Simulation summary

formula	space group	system	theory	remark	result
Im-3m Ta(100) on Fm-3m NbN(100)	-	-	r2SCAN+rVV10	-	work of separation 2.90 J/m²; shortest distance across 2.20 Å; contact potential 0.66 eV
Ag3SO4F	P-43m	at 16 GPa	HSE06	without LO-TO splitting	highest zone-center phonon 1161 cm-1
orthorhombic Fe$_5$Zn$_3$	Pmm2	-	r2SCAN	-	magnetisation 1.56 T; spin polarisation at Fermi level -33 %
rhombohedral LaAlO$_3$	R$\bar{3}$c	N-N pair (N$_\text{O}$–N$_\text{O}$)	PBE0	-	binding energy (positive if they attract) (N_O(0) + N_O(0) → N_O–N_O(0)) 1.05 eV
GeV4Se4S4	F-43m	-	r2SCAN	-	field gradient Vzz (Ge) 0.25 ×10²¹ V/m²; field gradient's asymmetry (Ge) 0.00; quadrupole coupling size (Ge) 1.17 MHz; highest NQR line (Ge) 0.195 MHz; field gradient Vzz (V) -2.12 ×10²¹ V/m²; field gradient's asymmetry (V) 0.37
trigonal Nb$_2$B$_2$C	P$\bar{3}$m1	-	anisotropic Eliashberg theory in r2SCAN	-	superconducting temperature by anisotropic Eliashberg theory in r2SCAN 6.8 K
SrPt2Sn2	C2/m	-	r2SCAN	-	formation energy -0.80 eV/atom
NiSi3	P21/m	-	r2SCAN	-	permittivity at 633 nm (ε1) 7.8; permittivity at 633 nm (ε2) 23
rhombohedral ordered Sn$_{0.25}$Ge$_{0.375}$Si$_{0.375}$	R3m	-	SevenNet-0 (machine-learned potential)	-	lowest optical phonon at the zone centre (negative if imaginary) 28.09 cm⁻¹
monoclinic ordered Ta$_{1.5}$Nb$_{0.5}$Se$_{1.5}$S$_{1.5}$	Pm	-	PBEsol	-	longitudinal speed of sound in a polycrystal 4.386 km/s; transverse speed of sound in a polycrystal 2.491 km/s; elastic Debye temperature 312.6 K
tetragonal PaUAs$_4$	P4mm	-	r2SCAN	-	magnetic moment 0.00 μB/atom
monoclinic Cd$_3$Zn$_4$SSe$_6$	Cm	uniaxial [010] strain of +0.75%	BEEF-vdW	-	calculated band gap 0.94 eV
rhombohedral In$_7$Te$_{10}$	R32	-	PBEsol	-	calculated band gap 0.83 eV
rhombohedral ReSSe	R3m	-	rev-vdW-DF2	-	formation energy -0.25 eV/atom
cubic ZnTe	F$\bar{4}$3m	Cl-Cl pair (Cl$_\text{Te}$–Cl$_\text{Te}$)	HSE06	-	metastable transition level above valence band (+2/+1) 1.59 eV; metastable transition level below conduction band (+2/+1) 0.65 eV
trigonal RaMnO$_2$	P3$_1$21	-	r2SCAN+U shifted to the HSE06 gap	-	refractive index at long wavelengths 2.02; electronic permittivity 4.08; refractive index at 589 nm 2.10; birefringence at long wavelengths 0.028; birefringence at 589 nm 0.037; onset of direct absorption at 1 per μm 2.79 eV
monoclinic C$_{16}$H$_{12}$CoN$_2$O$_4$	Cc	-	r2SCAN+rVV10	-	magnetic moment 0.09 μB/atom
monoclinic C$_5$Br$_8$F$_4$N$_2$O	C2/c	-	HSE06	-	calculated smallest direct gap 3.991 eV
La2Co2O5	Pnma	-	r2SCAN+U	-	energy above hull 24 meV/atom; density 6.34 g/cm³
LaRh(010)/TbMg(100) junction	-	-	r2SCAN+rVV10	-	shortest distance across 2.72 Å
marcasite-type RuSb2	Pnnm	(010) surface, ending in Sb over Ru, from the bulk band edges	r2SCAN	-	surface electron affinity 4.94 eV
orthorhombic Rb$_2$NaInAs$_2$	Ibam	-	r2SCAN+rVV10	-	energy above hull 0.0 meV/atom; cohesive energy 2.58 eV/atom; density 4.15 g/cm³
tetragonal Fe$_6$CoRh	P4/mmm	-	r2SCAN	-	magnetic moment 2.41 μB/atom
monoclinic RbC$_2$O$_2$	C2/m	-	PBEsol	-	volume 16.7 Å³/atom